Simulation summary

rhombohedral Pt2S3 (platinum sesquisulfide) [#166], CB electrons; HSE06 + SOC; thermoelectric power at 300 K and a carrier density of 1e+18 cm⁻³ 5 μV K⁻¹; thermoelectric power at 300 K and a carrier density of 1e+19 cm⁻³ 5 μV K⁻¹; thermoelectric power at 300 K and a carrier density of 1e+20 cm⁻³ 5 μV K⁻¹; thermoelectric power at 300 K and a carrier density of 1e+21 cm⁻³ 6 μV K⁻¹
triclinic C13H12MnN8 [#2]; r2SCAN+rVV10; hydrogen 1s occupation number per atom 0.7; occupied H 1s band center relative to the valence band maximum -6.70 eV
tetragonal Ce2H2Pb [#139]; r²SCAN; distance between the nearest cerium and hydrogen atoms 2.37 Å; distance between the nearest cerium and lead atoms 3.44 Å
KYVCl6 [P-31c]; r2SCAN+U+rVV10 shifted to the HSE06 gap; RI (long-wavelength limit) 1.69; ε∞ 2.85; refractive index n (λ = 589 nm) 1.71; long-wavelength Δn 0.025; optical birefringence at 589 nm 0.029; V-number 40
orthorhombic NiCN2 (nickel carbodiimide) [#63], nitrogen-site phosphorus, substituted fraction x = 1/16; vdW-DF-C09 (remark: doubtful); total magnetization of the cell 0.396 μB; highest spin magnetic moment among all atomic sites 1.131 μB
TlScSb2O8 [Cmmm]; r²SCAN; energy offset between the first and second valence bands 0.27 eV
orthorhombic GePt5Zn2 [#55]; r²SCAN; electric field gradient Vzz at Zn 2.82 ×10²¹ V/m²; asymmetry parameter of the electric field gradient at Zn 0.22; absolute value of the nuclear quadrupole coupling constant of zinc 8.32 MHz; highest NQR transition frequency for Zn 2.47 MHz; electric field gradient Vzz at Ge 8.75 ×10²¹ V/m²; asymmetry parameter of the electric field gradient at Ge 0.31
monoclinic Be2Se3Zn [#9]; r²SCAN (remark: signs depend on the cell's orientation); r33^el -1.08 pm/V; r21^el -0.77 pm/V; r62^el -0.77 pm/V; r11^el 0.80 pm/V; r51^el 0.55 pm/V; r23^el 0.54 pm/V
tetragonal Al2FeMnPt2Ti2 [#115]; r²SCAN; absolute local spin moment on Fe including SOC 1.84 μB
monoclinic SnF2 (stannous fluoride) [#9]; r2SCAN+rVV10 (remark: elastically unstable); elastic modulus c11 27.7 GPa; elastic modulus c12 8.9 GPa; elastic modulus c13 10.3 GPa; elastic modulus c22 26.4 GPa; elastic modulus c23 13.6 GPa; elastic modulus c33 31.8 GPa
triclinic C24H16FeN10Se2 [#2]; r2SCAN+rVV10; electron effective mass 3.70 mₑ
tetragonal Al7FO16Sr6 [#122], aluminum-site iron, Wyck. 16e, frac. coords [0.02, 0.73, 0.39]; r2SCAN with HSE06 band edges; zero-phonon line for electron capture in charge state +1 3.80 eV; lattice reorganization energy λ (e⁻ capture, initial q = +1) 1.44 eV; mean phonon energy ħω for electron capture at q = +1 82 meV; luminescence band maximum for radiative capture of an electron by the defect with charge +1 2.36 eV; FWHM at 300 K of the luminescence from electron capture by a centre of charge +1 0.84 eV